First-principles data

Compound, Symmetry, System, Method, Softest optical mode frequency at q = 0 (negative if unstable) [1/cm]
cubic Rb2CdF6, Fm-3m, -, r²SCAN, 79.19
AlB2-type chromium diboride, -, +2.25% biaxial strain in the (11-20) plane, PBEsol, 385.4
rhombohedral VWO2, R-3m, -, HSE06, 147.7
orthorhombic MoCoRh5Ge, Pmmm, -, PET-OMat-S (machine-learned potential), 96.92